Task: estimate the r2SCAN + SOC result for Ta₂FeB₂ (space group Cmmm).
Answer: magnetocrystalline anisotropy coefficient 1.23 MJ/m³ and MAE 0.44 meV per magnetic atom

Q: What does r2SCAN + SOC give for FePd₂Pt₅ (space group I4/mmm)?
A: The magnetocrystalline anisotropy coefficient is 3.65 MJ/m³, the MAE is 2.7 meV per magnetic atom, the magnetocrystalline anisotropy field μ₀H_A is 16 T, the magnetic hardness parameter √(K/(μ₀M_s²)) is 3.74, the theoretical maximum energy product is 65 kJ/m³ and the spin magnetization is 0.57 T.

Task: estimate the r2SCAN + SOC result for CoNi₂ (space group C2/m).
Answer: magnetocrystalline anisotropy coefficient 0.21 MJ/m³, MAE 0.014 meV per magnetic atom, magnetocrystalline anisotropy field μ₀H_A 0.44 T, magnetic hardness parameter √(K/(μ₀M_s²)) 0.43, theoretical maximum energy product 264 kJ/m³ and spin magnetization 1.20 T

Task: estimate the r2SCAN + SOC result for Nb3MnGa2C2 (space group P3m1).
Answer: magnetocrystalline anisotropy coefficient 0.21 MJ/m³, magnetic hardness parameter √(K/(μ₀M_s²)) 1.60, theoretical maximum energy product 20 kJ/m³ and spin magnetization 0.32 T

Task: estimate the r2SCAN + SOC result for Mn₂TiSi (space group P4/mmm).
Answer: magnetocrystalline anisotropy coefficient 1.58 MJ/m³, MAE 0.25 meV per magnetic atom, magnetocrystalline anisotropy field μ₀H_A 5.4 T, magnetic hardness parameter √(K/(μ₀M_s²)) 1.92, theoretical maximum energy product 107 kJ/m³ and spin magnetization 0.74 T

Task: estimate the r2SCAN + SOC result for Cs₂CuF₆ (space group I4/mmm).
Answer: magnetocrystalline anisotropy coefficient -0.19 MJ/m³, MAE -0.21 meV per magnetic atom and spin magnetization 0.07 T

Q: What does r2SCAN + SOC give for HfCrAl (space group Imma)?
A: The magnetocrystalline anisotropy coefficient is 0.98 MJ/m³ and the MAE is 0.31 meV per magnetic atom.

Q: What does r2SCAN + SOC give for NiAs-type CoSe (space group P63/mmc)?
A: The magnetocrystalline anisotropy coefficient is 1.41 MJ/m³, the MAE is 0.27 meV per magnetic atom, the magnetocrystalline anisotropy field μ₀H_A is 6.7 T, the magnetic hardness parameter √(K/(μ₀M_s²)) is 2.50, the theoretical maximum energy product is 56 kJ/m³ and the spin magnetization is 0.53 T.